Calculated properties

Crystal	Space group	measured	Functional	Remark	Result
glassy 63.6Al2O3·30.5SiO2·5.9Y2O3	-	-	r²SCAN+rVV10	a learned potential made the glass	ρ 3.179 g/cm3; Young's modulus 130.275 GPa; average cation CN 4.560; mean bond length 1.830 Å; formation energy -3.210 eV atom⁻¹
RbLi2InF6	R-3	-	DFT-r2SCAN	-	mass density 3.454 g/cm3; average distance from each atom to its closest neighbor 2.065 Å; length of lattice vector a 5.298 Å; unit-cell parameter c 19.47 Å; mean bond length between the Rb site and its 6 nearest neighbours 2.797 Å
rock-salt gallium telluride	Fm-3m	GaTe (monoclinic, C2/m): density = 5.44 g/cm³	DFT-PBEsol	-	mass density 6.700 g/cm3; average distance from each atom to its closest neighbor 2.903 Å; length of lattice vector a 5.805 Å; mean bond length between the Ga site and its 6 nearest neighbours 2.903 Å
V3Ga2C2	P63/mmc	-	DFT-r2SCAN	-	mass density 6.29 g/cm3; energy above the convex hull of competing phases -10 meV/atom; cohesive energy of the solid 5.50 eV atom⁻¹; electronic density of states at the Fermi level N(EF) 0.44 per eV per atom